Simulation summary

Calculations on ZrNbMn3Al in P63mc with DFT (r2SCAN) yield a magnetic moment per atom of 0.00 μ_B/atom.